{"compound": "cubic SbAs", "space_group": "P2_13, No. 198", "system": "temperature: 300", "method": "self-consistent phonons (a learned potential corrected by r²SCAN, on DFT's structure as the potential relaxed it when warm)", "onset temperature of phonon stability (SCPH, ML potential corrected to r²SCAN) [K]": 0.0, "lattice anharmonicity σ at room temperature (SCPH with an r²SCAN-corrected force field, zero-point effects omitted)": 0.20}